Computed values

Sn4Ni2Ca3 (C2/m, No. 12) was studied in DFT (PBEsol), where its unit cell volume (18 atoms) equals 416.2 Å³.
RhMg2H6 (I4/m, No. 87) was studied in r2SCAN meta-GGA, where its unit cell volume equals 143.5 Å³ and its number of formula units Z equals 2.
AlCoNb (Amm2, No. 38) was studied in DFT (PBE), where its unit cell volume (24 atoms) equals 339.8 Å³ and its volume per atom equals 14.16 Å³.
VNiLiF7 (P-1, No. 2) was studied in r2SCAN+U, where its unit cell volume (20 atoms) equals 220.2 Å³.
Zn3MgTe4 (Pnma, No. 62) was studied in r2SCAN+rVV10, where its unit cell volume (32 atoms) equals 953.0 Å³.
Pb5HgTe6 (C2/m) was studied in DFT (PBEsol), where its unit cell volume equals 777.9 Å³ and its number of formula units Z equals 2.
Within r2SCAN meta-GGA, Y3Mn3Ga2Al (P-62m) is found to have a unit cell volume (9 atoms) of 187.5 Å³ and a volume per atom of 20.83 Å³.
ScLuYLaO6 (R3, No. 146) was studied in DFT (PBE), where its unit cell volume (hexagonal axes) equals 484.5 Å³ and its number of atoms in the cell equals 30.
Within r2SCAN meta-GGA, Hg3Cu (Pm-3m) is found to have a unit cell volume of 79.90 Å³ and a number of atoms in the cell of 4.
Within r2SCAN meta-GGA, Li3(N3)Br2 (C2/m) is found to have a unit cell volume of 255.8 Å³ and a number of formula units Z of 2.
Tl2HSI (P4mm, No. 99) was studied in HSE06 hybrid DFT, where its unit cell volume equals 157.6 Å³ and its number of atoms in the cell equals 5.
Cu2Ni3Ba (P6/mmm, No. 191) was studied in rev-vdW-DF2, where its unit cell volume (6 atoms) equals 92.58 Å³ and its volume per atom equals 15.43 Å³.
Within MS0, La2NiZn (Amm2) is found to have a unit cell volume of 199.2 Å³ and a number of formula units Z of 2.
RhY3 (Pnma, No. 62) was studied in r2SCAN+D4, where its unit cell volume (Z = 4) equals 431.8 Å³.
Sn3Zn2SeTe4 (R3m) was studied in DFT (PBEsol), where its unit cell volume (hexagonal axes) equals 795.9 Å³ and its number of atoms in the cell equals 30.
BaV2O6·H2O (P2_12_12_1, No. 19) was studied in HSE06 hybrid DFT, where its unit cell volume (48 atoms) equals 673.9 Å³.
wolframite-type NbGaO4 was studied in DFT (PBEsol), where its unit cell volume (Z = 2) equals 127.1 Å³.
Within DFT (PBEsol), AlYBaO4 (I4mm, No. 107) is found to have a unit cell volume of 182.0 Å³ and a number of atoms in the cell of 14.
ZnCdS2 (F-43m, No. 216) was studied in Stillinger-Weber (force field), where its unit cell volume (64 atoms) equals 1419 Å³ and its volume per atom equals 22.17 Å³.
Within DFT (PBE), InCu3Sr2O7 (Pmmm, No. 47) is found to have a unit cell volume of 164.5 Å³ and a number of atoms in the cell of 13.
trirutile MgBi2O6 was studied in HSE06 hybrid DFT, where its unit cell volume (18 atoms) equals 226.1 Å³.
Within r2SCAN meta-GGA, Mg2SnTiO6 (Pmm2) is found to have a unit cell volume of 131.5 Å³ and a number of formula units Z of 1.
Within r2SCAN meta-GGA, Al2Pt3Nb (P4/mmm, No. 123) is found to have a unit cell volume (6 atoms) of 89.52 Å³ and a volume per atom of 14.92 Å³.
Within r2SCAN meta-GGA, GaPd5Y6 (Cmmm, No. 65) is found to have a unit cell volume of 520.8 Å³ and a number of atoms in the cell of 24.